DFT results

crystal  space group  case  functional  remark  electron band mass [m0]  experiment
LiGaS2  I-42d  -  r²SCAN  -  0.37  -
corundum-type In2O3  R-3c  +1% biaxial strain in the (10-10) plane  PBE  -  0.13  unstrained In2O3 (Ia-3): electron mass = 0.3 m_e (crystalline)
tetragonal ZrSnS4  I-4  -  PBE  doubtful: it relaxed to a cell whose proportions differ from the given one's by over 8%  0.66  -
CaGaSnN3  R3m  -  r²SCAN  -  0.20  -